First-principles data

ErZnSn2 (P4/nmm) by r²SCAN (remark: 4f levels left out) → calculated band gap with spin-orbit coupling 0.00 eV
δ-GaSe by r2SCAN+rVV10 and r2SCAN (remark: signs depend on the cell's orientation) → piezoelectric strain coefficient (d15) 1.6 pC/N, piezoelectric strain coefficient (d31) 0.0 pC/N, piezoelectric strain coefficient (d33) 0.4 pC/N
F7LaSn (No. 14), at 300 kelvin by r²SCAN → cubic forces at classical thermal displacements percent of harmonic 19, four phonon percent of heat carrying phonons scattering 16, tunnelling percent of conductivity 25
H3NO6Sr2 (No. 189), S_O center, Wyckoff position 3f (0.81, 0, 0) by r2SCAN with HSE06 band edges (remark: further charges may be stable) → zero phonon line (electron capture at charge +2) 2.85 eV